When intermetallic MgIrPdSn (F-43m, no. 216) is calculated with DFT-r2SCAN, the mean atoms-in-molecules (AIM) charge on Mg is 1.63 e, the mean atoms-in-molecules (AIM) charge on Ir is -1.57 e, the mean atoms-in-molecules (AIM) charge on Pd is -0.74 e and the mean atoms-in-molecules (AIM) charge on Sn is 0.68 e. We ran DFT-r2SCAN on the lanthanum titanium niobium germanide LaTiNbGe2 (I-4m2, no. 119) and found that its mean atoms-in-molecules (AIM) charge on La is 1.48 e, its mean atoms-in-molecules (AIM) charge on Ti is 1.09 e, its mean atoms-in-molecules (AIM) charge on Nb is 0.35 e and its mean atoms-in-molecules (AIM) charge on Ge is -1.46 e. We ran DFT-r2SCAN on the magnesium zinc selenide MgZn3Se4 (I-42m, no. 121) and found that its mean atoms-in-molecules (AIM) charge on Mg is 1.64 e, its mean atoms-in-molecules (AIM) charge on Zn is 0.84 e and its mean atoms-in-molecules (AIM) charge on Se is -1.04 e. We ran DFT-r2SCAN on the thallium silver beryllium chloride TlAgBe2Cl6 (C2/c, no. 15) and found that its mean atoms-in-molecules (AIM) charge on Tl is 0.79 e, its mean atoms-in-molecules (AIM) charge on Ag is 0.64 e, its mean atoms-in-molecules (AIM) charge on Be is 1.73 e and its mean atoms-in-molecules (AIM) charge on Cl is -0.81 e. We ran DFT-r2SCAN on the sodium cerium gold phosphide NaCeAu2P2 (P-3m1, no. 164) and found that its mean atoms-in-molecules (AIM) charge on Na is 0.85 e, its mean atoms-in-molecules (AIM) charge on Ce is 1.69 e, its mean atoms-in-molecules (AIM) charge on Au is -0.53 e and its mean atoms-in-molecules (AIM) charge on P is -0.74 e. We ran DFT-r2SCAN on Ti3Ga (I4/mmm) and found that its mean atoms-in-molecules (AIM) charge on Ti is 0.53 e and its mean atoms-in-molecules (AIM) charge on Ga is -1.58 e. We ran DFT-r2SCAN on Ta2V3Mn (R-3m) and found that its mean atoms-in-molecules (AIM) charge on Ta is 0.39 e, its mean atoms-in-molecules (AIM) charge on V is 0.16 e and its mean atoms-in-molecules (AIM) charge on Mn is -1.27 e. When the rubidium actinium plutonium sulfide Rb4Ac3PuS8 (R-3m, no. 166) is calculated with r2SCAN+rVV10, the mean atoms-in-molecules (AIM) charge on Rb is 0.80 e, the mean atoms-in-molecules (AIM) charge on Ac is 2.06 e, the mean atoms-in-molecules (AIM) charge on Pu is 1.86 e and the mean atoms-in-molecules (AIM) charge on S is -1.40 e. We ran r2SCAN+U on Na2Mn(SO4)2 (C2/c, no. 15) and found that its mean atoms-in-molecules (AIM) charge on Na is 0.91 e, its mean atoms-in-molecules (AIM) charge on Mn is 1.65 e, its mean atoms-in-molecules (AIM) charge on S is 4.08 e and its mean atoms-in-molecules (AIM) charge on O is -1.45 e. We ran DFT-r2SCAN on the samarium platinum phosphide SmPtP (P-6m2, no. 187) and found that its mean atoms-in-molecules (AIM) charge on Sm is 1.75 e, its mean atoms-in-molecules (AIM) charge on Pt is -1.06 e and its mean atoms-in-molecules (AIM) charge on P is -0.69 e. When NASICON-type Li3Fe2(PO4)3 is calculated with r2SCAN+U, the mean atoms-in-molecules (AIM) charge on Li is 0.91 e, the mean atoms-in-molecules (AIM) charge on Fe is 2.06 e, the mean atoms-in-molecules (AIM) charge on P is 3.89 e and the mean atoms-in-molecules (AIM) charge on O is -1.54 e. We ran DFT-r2SCAN on BaCu2 (I41/amd) and found that its mean atoms-in-molecules (AIM) charge on Ba is 1.18 e and its mean atoms-in-molecules (AIM) charge on Cu is -0.59 e. When intermetallic NbFeRuZn (I-4m2, no. 119) is calculated with DFT-r2SCAN, the mean atoms-in-molecules (AIM) charge on Nb is 1.01 e, the mean atoms-in-molecules (AIM) charge on Fe is -0.03 e, the mean atoms-in-molecules (AIM) charge on Ru is -1.00 e and the mean atoms-in-molecules (AIM) charge on Zn is 0.03 e. We ran DFT-r2SCAN on Hf2TiNi3PdAs4 (Pm, no. 6) and found that its mean atoms-in-molecules (AIM) charge on Hf is 1.70 e, its mean atoms-in-molecules (AIM) charge on Ti is 1.42 e, its mean atoms-in-molecules (AIM) charge on Ni is -0.22 e, its mean atoms-in-molecules (AIM) charge on Pd is -0.47 e and its mean atoms-in-molecules (AIM) charge on As is -0.92 e. We ran DFT-r2SCAN on intermetallic VCo4Zn3 (I4/mmm, no. 139) and found that its mean atoms-in-molecules (AIM) charge on V is 1.02 e, its mean atoms-in-molecules (AIM) charge on Co is -0.32 e and its mean atoms-in-molecules (AIM) charge on Zn is 0.08 e. We ran r2SCAN+U on the cesium strontium plutonium chloride CsSrPuCl6 (P-31c, no. 163) and found that its mean atoms-in-molecules (AIM) charge on Cs is 0.91 e, its mean atoms-in-molecules (AIM) charge on Sr is 1.64 e, its mean atoms-in-molecules (AIM) charge on Pu is 2.07 e and its mean atoms-in-molecules (AIM) charge on Cl is -0.77 e. When intermetallic Sc11Fe4In9 (Cmmm, no. 65) is calculated with DFT-r2SCAN, the mean atoms-in-molecules (AIM) charge on Sc is 1.38 e, the mean atoms-in-molecules (AIM) charge on Fe is -1.28 e and the mean atoms-in-molecules (AIM) charge on In is -1.12 e. We ran r2SCAN+rVV10 on C4H8Cl4O2Te (Cmcm, no. 63) and found that its mean atoms-in-molecules (AIM) charge on C is 0.45 e, its mean atoms-in-molecules (AIM) charge on H is 0.07 e, its mean atoms-in-molecules (AIM) charge on O is -1.10 e, its mean atoms-in-molecules (AIM) charge on Te is 1.94 e and its mean atoms-in-molecules (AIM) charge on Cl is -0.51 e. When C5H11N2O5P (P-1, no. 2) is calculated with r2SCAN+rVV10, the mean atoms-in-molecules (AIM) charge on C is 0.32 e, the mean atoms-in-molecules (AIM) charge on H is 0.42 e, the mean atoms-in-molecules (AIM) charge on P is 3.87 e, the mean atoms-in-molecules (AIM) charge on O is -1.47 e and the mean atoms-in-molecules (AIM) charge on N is -1.36 e. When (NH4)2PO3F (Pna21) is calculated with r2SCAN+rVV10, the mean atoms-in-molecules (AIM) charge on N is -1.23 e, the mean atoms-in-molecules (AIM) charge on H is 0.51 e, the mean atoms-in-molecules (AIM) charge on P is 3.86 e, the mean atoms-in-molecules (AIM) charge on O is -1.55 e and the mean atoms-in-molecules (AIM) charge on F is -0.85 e. We ran DFT-r2SCAN on intermetallic Sc2CoNi (P4/mmm, no. 123) and found that its mean atoms-in-molecules (AIM) charge on Sc is 1.46 e, its mean atoms-in-molecules (AIM) charge on Co is -1.39 e and its mean atoms-in-molecules (AIM) charge on Ni is -1.53 e. We ran DFT-r2SCAN on the barium tantalum nitride BaTa2N4 (Cc, no. 9) and found that its mean atoms-in-molecules (AIM) charge on Ba is 1.57 e, its mean atoms-in-molecules (AIM) charge on Ta is 2.47 e and its mean atoms-in-molecules (AIM) charge on N is -1.63 e. We ran DFT-r2SCAN on intermetallic Y3ScIn (Cmcm, no. 63) and found that its mean atoms-in-molecules (AIM) charge on Y is 0.77 e, its mean atoms-in-molecules (AIM) charge on Sc is 0.13 e and its mean atoms-in-molecules (AIM) charge on In is -2.23 e. When BaGaSi (P63/mmc) is calculated with DFT-r2SCAN, the mean atoms-in-molecules (AIM) charge on Ba is 1.17 e, the mean atoms-in-molecules (AIM) charge on Ga is -0.37 e and the mean atoms-in-molecules (AIM) charge on Si is -0.80 e. We ran DFT-r2SCAN on intermetallic TaZn2 (Fd-3m, no. 227) and found that its mean atoms-in-molecules (AIM) charge on Ta is 0.63 e and its mean atoms-in-molecules (AIM) charge on Zn is -0.31 e. We ran DFT-r2SCAN on intermetallic La2Pd2In3 (C2/m, no. 12) and found that its mean atoms-in-molecules (AIM) charge on La is 1.37 e, its mean atoms-in-molecules (AIM) charge on Pd is -1.08 e and its mean atoms-in-molecules (AIM) charge on In is -0.19 e. When intermetallic NiCu3 (I4/mmm, no. 139) is calculated with DFT-r2SCAN, the mean atoms-in-molecules (AIM) charge on Ni is -0.06 e and the mean atoms-in-molecules (AIM) charge on Cu is 0.02 e. We ran DFT-r2SCAN on intermetallic Ni3CuAl2 (Cmmm, no. 65) and found that its mean atoms-in-molecules (AIM) charge on Ni is -1.06 e, its mean atoms-in-molecules (AIM) charge on Cu is -0.49 e and its mean atoms-in-molecules (AIM) charge on Al is 1.84 e. When Tl2AgAsSe4 (P1) is calculated with r2SCAN+rVV10, the mean atoms-in-molecules (AIM) charge on Tl is 0.54 e, the mean atoms-in-molecules (AIM) charge on Ag is 0.27 e, the mean atoms-in-molecules (AIM) charge on As is 0.57 e and the mean atoms-in-molecules (AIM) charge on Se is -0.48 e. When the yttrium carbide Y4C5 (Pbam, no. 55) is calculated with DFT-r2SCAN, the mean atoms-in-molecules (AIM) charge on Y is 1.75 e and the mean atoms-in-molecules (AIM) charge on C is -1.40 e. When Cu2MgSi4O12 (P-1, no. 2) is calculated with DFT-r2SCAN, the mean atoms-in-molecules (AIM) charge on Cu is 1.39 e, the mean atoms-in-molecules (AIM) charge on Mg is 1.77 e, the mean atoms-in-molecules (AIM) charge on Si is 3.34 e and the mean atoms-in-molecules (AIM) charge on O is -1.49 e. We ran DFT-r2SCAN on the lithium calcium manganese hydride LiCaMnH8 (I-4, no. 82) and found that its mean atoms-in-molecules (AIM) charge on Li is 0.91 e, its mean atoms-in-molecules (AIM) charge on Ca is 1.53 e, its mean atoms-in-molecules (AIM) charge on Mn is 0.70 e and its mean atoms-in-molecules (AIM) charge on H is -0.39 e.